Simulation summary

When AlInAu2Ca [P4/nmm] is calculated with DFT (r2SCAN), the magnetic moment is 0.00 μB/formula unit.
We ran DFT (PBE) on CrTi2S2Se4 [P3m1] (remark: another spin order may be lower) and found that its magnetic moment is 2.23 μB/formula unit.
When AgKCs2Cl6 [Fm-3m] is calculated with r2SCAN+rVV10, the magnetic moment is 0.00 μB/formula unit.
When Li2CO3 [P42mc] is calculated with DFT (r2SCAN), the magnetic moment is 0.00 μB/formula unit.
When Li2BaNiO4 [I-42m] is calculated with r2SCAN+U, the magnetic moment is 4.0 μB/formula unit.
When CoCu4Si2S7 [C2] is calculated with DFT (r2SCAN) (remark: not the ground state), the magnetic moment is 3.00 μB/formula unit.
We ran DFT (r2SCAN) on Pb2TeO6 [P312] and found that its magnetic moment is 0.00 μB/formula unit.
We ran r2SCAN+rVV10 on Fe5Li3S8 [I-4] (remark: the magnetic order is undecided) and found that its magnetic moment is 3.00 μB/formula unit.